Calculated properties

crystal  space group  case  method  remark  result
CaZn2As2  P-3m1, #164  -  PBE  -  mh* (harmonic average over directions) 0.137 m₀
Ac2HgCdGa6  P-4m2, #115  -  PBEsol  -  ΔEf -0.5 eV atom⁻¹
Pb4S3Se  R-3m, #166  neutral V_Se defect, calculated in a cell of 32 atoms  LDA  -  largest local spin magnetic moment μ_spin 0.001 μB
ErAl3C3  Pnma, #62  -  r2SCAN  -  atomic volume 12 A^3/atom
La2CCl2  Immm, #71  -  r2SCAN+rVV10  -  density ρ 4.59 g cm⁻³; ΔE vs. competing phases 106 meV atom⁻¹; E_coh 5.49 eV atom⁻¹; electronic DOS g(EF) 0.20 per eV per atom
ThRh3B2  P6/mmm, #191  -  r2SCAN+rVV10  the magnetic order is undecided  net spin moment 0.0 μB/atom
SrZn2Sb2  P-3m1, #164  (0001) biaxial strain, ε = +4.5%  WC  doubtful  N(E) within ~0.2 eV of EF 0.086 states/eV per atom
KSn3SbTe5  R-3m, #166  -  r2SCAN+rVV10  -  net spin moment 0.0 μB/atom
Yb4MgRh6Sb6  Im-3m, #229  -  r2SCAN  the magnetic order is undecided  maximum atomic magnetic moment μ_max 0.25 μB; magnetic polarization J 0.03 T; absolute DOS spin polarization at EF 82 %; min(E_non-FM) − EFM 1 meV per magnetic atom
Fe2Ir  P4/nmm, #129  -  r2SCAN  -  density ρ 12.91 g cm⁻³; ΔE vs. competing phases 10 meV atom⁻¹; E_coh 5.65 eV atom⁻¹; electronic DOS g(EF) 0.30 per eV per atom
Ru2HfSi  Fm-3m, #225  -  PBE  -  density ρ 11.46 g cm⁻³; ΔE vs. competing phases -50 meV atom⁻¹; E_coh 6.87 eV atom⁻¹
SrIn2  P63/mmc, #194  -  r2SCAN  -  flat-surface solar absorptance 40 %; LSPR quality factor −ε′/ε″ (λ = 555 nm) 0.51; optical reflectivity at a wavelength of 555 nm 69 %; visible light transmission (VLT) at 10 nm film thickness 14 %; reflectance contrast between polarisations at 555 nm 12 points; ratio of the two largest principal plasma energies (smaller/larger) 1